DFT results

r²SCAN run on LiEuGdS3 in C2/m finished: size of the Eu NMR quadrupolar coupling C_Q = 121 MHz, highest pure quadrupole resonance frequency of europium = 35.0 MHz, main component V_zz of the EFG tensor at Gd = 0.88 ×10²¹ V/m², asymmetry parameter of the electric field gradient at Gd = 0.74, size of the Gd NMR quadrupolar coupling C_Q = 27.2 MHz, highest pure quadrupole resonance frequency of gadolinium = 14.8 MHz
r²SCAN run on VGeO4 in Cmmm finished: calculated band gap = 0.00 eV
r²SCAN run on (3-2-11) Y2Pd12Ge7 surface in P-3 finished: surface energy = 1.22 J/m²
r²SCAN run on LaZr2Pd9 in P4/mmm finished: size of the Zr NMR quadrupolar coupling C_Q = 2.64 MHz, highest pure quadrupole resonance frequency of zirconium = 0.793 MHz